Calculated properties

We ran DFT-r2SCAN on the point defect Va<sub>Ba</sub> (q = 0) (site 2 of 2) in trigonal barium bromide (BaBr<sub>2</sub>) in No. 157 (periodic cell with 27 atoms) and found that its mean outward NN displacement Δr around the defect is 0.148 Å and its maximum displacement of a host atom from its unrelaxed position is 0.290 Å. When Sm2O2S in P-3m1 is calculated with r2SCAN shifted to the HSE06 gap (remark: 4f levels left out), the lowest photon energy with direct absorption coefficient α<sub>dir</sub> ≥ 1 μm⁻¹ is 4.77 eV, the calculated absorption onset energy minus bandgap is 0.79 eV, the lowest photon energy with direct absorption coefficient α<sub>dir</sub> ≥ 10 μm⁻¹ is 5.25 eV, the 589 nm absorption coefficient due to k-conserving transitions is 0.00 per μm and the photovoltaic efficiency limit of a 0.5 μm film from direct optical transitions is 0.0 %. When TiNbGe in I4/mmm is calculated with DFT-r2SCAN, the average Bader charge of Ti is 1.28 e, the average Bader charge of Nb is 0.34 e and the average Bader charge of Ge is -1.62 e. We ran DFT (LDA) on Cu3AuN in Pm-3m and found that its calculated bandgap energy is 0.00 eV. When rhombohedral yttrium zirconium nitride (YZrN<sub>2</sub>) in No. 166 is calculated with DFT-r2SCAN, the E<sub>f</sub> is -1.97 eV per atom. We ran HSE06 with spin–orbit coupling on conduction-band electrons in tetragonal ordered MgSe<sub>0.5</sub>S<sub>0.5</sub> in No. 115 and found that its maximum power factor per unit relaxation time (PF/τ) at 300 K is 2.1 ×10¹⁰ W/(m K² s), its maximum power factor per unit relaxation time (PF/τ) at 600 K is 7.7 ×10¹⁰ W/(m K² s) and its maximum power factor per unit relaxation time (PF/τ) at 900 K is 16 ×10¹⁰ W/(m K² s). When monoclinic lanthanum indium bismuth antimonide (LaInBiSb) in No. 12 is calculated with r2SCAN+rVV10, the modulus of rigidity (G) is 32 GPa and the Young's modulus is 81 GPa. We ran DFT-r2SCAN on tetragonal La<sub>2</sub>NiIrB<sub>2</sub>N<sub>2</sub> in No. 115 and found that its EFG tensor eigenvalue V<sub>zz</sub> for N is -0.43 ×10²¹ V/m², its N quadrupolar coupling magnitude is 0.215 MHz and its position of the highest-frequency peak in the nitrogen NQR spectrum is 0.179 MHz.